Simulation summary

crystal & space group & functional & result \\
\hline
CaSb2F12 & C2, No. 5 & r2SCAN+rVV10 & Vzz at the Ca nucleus -1.04 ×10²¹ V/m²; ηQ(Ca) 0.13; Ca NQCC (absolute value) 1.03 MHz; maximum calcium nuclear quadrupole resonance (NQR) frequency 0.220 MHz; Vzz at the Sb nucleus 5.35 ×10²¹ V/m²; ηQ(Sb) 0.25 \\
ScIrGa3 intermetallic & Pm-3m, No. 221 & r2SCAN & Vzz at the Sc nucleus 3.44 ×10²¹ V/m²; ηQ(Sc) 0.00; Sc NQCC (absolute value) 18.3 MHz; maximum scandium nuclear quadrupole resonance (NQR) frequency 3.92 MHz \\
In2AgAsSe2 & I-4m2, No. 119 & r2SCAN+rVV10 & Vzz at the As nucleus 0.84 ×10²¹ V/m²; ηQ(As) 0.00; As NQCC (absolute value) 6.30 MHz; maximum arsenic nuclear quadrupole resonance (NQR) frequency 3.15 MHz; Vzz at the Se nucleus -18.0 ×10²¹ V/m²; ηQ(Se) 0.70 \\
ZrAgSn intermetallic & Pnma, No. 62 & r2SCAN & Vzz at the Zr nucleus -9.44 ×10²¹ V/m²; ηQ(Zr) 0.04; Zr NQCC (absolute value) 40.2 MHz; maximum zirconium nuclear quadrupole resonance (NQR) frequency 12.0 MHz; Vzz at the Ag nucleus 2.21 ×10²¹ V/m²; ηQ(Ag) 0.75 \\
LaScMgSn2 intermetallic & I-4m2, No. 119 & r2SCAN & Vzz at the Sn nucleus -14.6 ×10²¹ V/m²; ηQ(Sn) 0.75 \\
La5MgS8 (lanthanum magnesium sulfide) & I-4, No. 82 & r2SCAN & Vzz at the Mg nucleus 2.15 ×10²¹ V/m²; ηQ(Mg) 0.00; Mg NQCC (absolute value) 10.3 MHz; maximum magnesium nuclear quadrupole resonance (NQR) frequency 3.10 MHz \\
LaYPdCu intermetallic & Amm2, No. 38 & r2SCAN & Vzz at the Pd nucleus 9.10 ×10²¹ V/m²; ηQ(Pd) 0.12; Pd NQCC (absolute value) 145 MHz; maximum palladium nuclear quadrupole resonance (NQR) frequency 43.4 MHz; Vzz at the Cu nucleus -4.74 ×10²¹ V/m²; ηQ(Cu) 0.75 \\
PdPtSb & P4/nmm & r2SCAN & Vzz at the Pd nucleus -3.52 ×10²¹ V/m²; ηQ(Pd) 0.00; Pd NQCC (absolute value) 56.2 MHz; maximum palladium nuclear quadrupole resonance (NQR) frequency 16.8 MHz; Vzz at the Sb nucleus -11.7 ×10²¹ V/m²; ηQ(Sb) 0.00 \\
KCuBr2 & Cmcm & r2SCAN+rVV10 & Vzz at the K nucleus 0.50 ×10²¹ V/m²; ηQ(K) 0.16; K NQCC (absolute value) 0.724 MHz; maximum potassium nuclear quadrupole resonance (NQR) frequency 0.363 MHz; Vzz at the Cu nucleus -1.65 ×10²¹ V/m²; ηQ(Cu) 0.70 \\
tetragonal Mo2B & I4/mcm & r2SCAN & Vzz at the Mo nucleus 2.62 ×10²¹ V/m²; ηQ(Mo) 0.77; Mo NQCC (absolute value) 1.40 MHz; maximum molybdenum nuclear quadrupole resonance (NQR) frequency 0.383 MHz; Vzz at the B nucleus 1.20 ×10²¹ V/m²; ηQ(B) 0.00 \\
SrRb2I3Br & Immm, No. 71 & r2SCAN+rVV10 & Vzz at the Rb nucleus -1.86 ×10²¹ V/m²; ηQ(Rb) 0.26; Rb NQCC (absolute value) 5.99 MHz; maximum rubidium nuclear quadrupole resonance (NQR) frequency 3.03 MHz; Vzz at the Sr nucleus -2.13 ×10²¹ V/m²; ηQ(Sr) 0.75 \\
NaTl3Se2 & C2/m & r2SCAN+rVV10 & Vzz at the Na nucleus -0.33 ×10²¹ V/m²; ηQ(Na) 1; Na NQCC (absolute value) 0.840 MHz; maximum sodium nuclear quadrupole resonance (NQR) frequency 0.485 MHz \\
CsCrH3 (cesium chromium hydride) & P63/mmc, No. 194 & r2SCAN & Vzz at the Cs nucleus 7.19 ×10²¹ V/m²; ηQ(Cs) 0.02; Cs NQCC (absolute value) 0.596 MHz; maximum cesium nuclear quadrupole resonance (NQR) frequency 0.128 MHz; Vzz at the Cr nucleus -5.21 ×10²¹ V/m²; ηQ(Cr) 0.00 \\
Li3CoCO7P & P21/m, No. 11 & r2SCAN+U & Vzz at the Co nucleus -9.27 ×10²¹ V/m²; ηQ(Co) 0.58; Co NQCC (absolute value) 94.2 MHz; maximum cobalt nuclear quadrupole resonance (NQR) frequency 19.5 MHz; Vzz at the C nucleus 3.09 ×10²¹ V/m²; ηQ(C) 0.08 \\
Ta4CrRu3 intermetallic & P4/mmm, No. 123 & r2SCAN & Vzz at the Cr nucleus 2.83 ×10²¹ V/m²; ηQ(Cr) 0.00; Cr NQCC (absolute value) 10.3 MHz; maximum chromium nuclear quadrupole resonance (NQR) frequency 5.13 MHz \\
CoAuGe2 & R-3m & r2SCAN & Vzz at the Co nucleus -3.49 ×10²¹ V/m²; ηQ(Co) 0.00; Co NQCC (absolute value) 35.4 MHz; maximum cobalt nuclear quadrupole resonance (NQR) frequency 7.59 MHz; Vzz at the Ge nucleus -16.9 ×10²¹ V/m²; ηQ(Ge) 0.00 \\
KScBr4 & C2/c & r2SCAN+rVV10 & Vzz at the K nucleus -1.65 ×10²¹ V/m²; ηQ(K) 0.22; K NQCC (absolute value) 2.41 MHz; maximum potassium nuclear quadrupole resonance (NQR) frequency 1.21 MHz; Vzz at the Sc nucleus 1.31 ×10²¹ V/m²; ηQ(Sc) 0.46 \\
ZnNiMnTe3 (zinc nickel manganese telluride) & P21/m, No. 11 & r2SCAN+rVV10 & Vzz at the Zn nucleus -1.41 ×10²¹ V/m²; ηQ(Zn) 0.49; Zn NQCC (absolute value) 4.17 MHz; maximum zinc nuclear quadrupole resonance (NQR) frequency 1.20 MHz; Vzz at the Ni nucleus 1.34 ×10²¹ V/m²; ηQ(Ni) 0.87 \\
ordered Cs0.5Na0.5TlI2 & P2/m, No. 10 & r2SCAN+rVV10 & Vzz at the Cs nucleus -3.09 ×10²¹ V/m²; ηQ(Cs) 0.34; Cs NQCC (absolute value) 0.256 MHz; maximum cesium nuclear quadrupole resonance (NQR) frequency 0.054 MHz; Vzz at the Na nucleus -0.127 ×10²¹ V/m²; ηQ(Na) 0.80 \\
Mg30ZnTiO32 & P4/mmm & r2SCAN+U & Vzz at the Zn nucleus 0.41 ×10²¹ V/m²; ηQ(Zn) 0.08; Zn NQCC (absolute value) 1.22 MHz; maximum zinc nuclear quadrupole resonance (NQR) frequency 0.366 MHz; Vzz at the Ti nucleus 5.78 ×10²¹ V/m²; ηQ(Ti) 0.13 \\
α-AlLiH4 & - & r2SCAN & Vzz at the Li nucleus 0.043 ×10²¹ V/m²; ηQ(Li) 0.51; Li NQCC (absolute value) 0.041 MHz; maximum lithium nuclear quadrupole resonance (NQR) frequency 0.021 MHz; Vzz at the Al nucleus 0.99 ×10²¹ V/m²; ηQ(Al) 0.33 \\
BaYbCdSb2 (barium ytterbium cadmium antimonide) & Cmc21, No. 36 & r2SCAN+rVV10 & Vzz at the Ba nucleus -2.54 ×10²¹ V/m²; ηQ(Ba) 0.80; Ba NQCC (absolute value) 14.5 MHz; maximum barium nuclear quadrupole resonance (NQR) frequency 7.98 MHz; Vzz at the Cd nucleus 5.47 ×10²¹ V/m²; ηQ(Cd) 0.65 \\
CaIn5 intermetallic & Immm, No. 71 & r2SCAN & Vzz at the Ca nucleus -0.77 ×10²¹ V/m²; ηQ(Ca) 0.84; Ca NQCC (absolute value) 0.764 MHz; maximum calcium nuclear quadrupole resonance (NQR) frequency 0.151 MHz \\
NiPS & P21/c, No. 14 & r2SCAN & Vzz at the S nucleus 9.53 ×10²¹ V/m²; ηQ(S) 0.56; S NQCC (absolute value) 16.0 MHz; maximum sulfur nuclear quadrupole resonance (NQR) frequency 8.41 MHz \\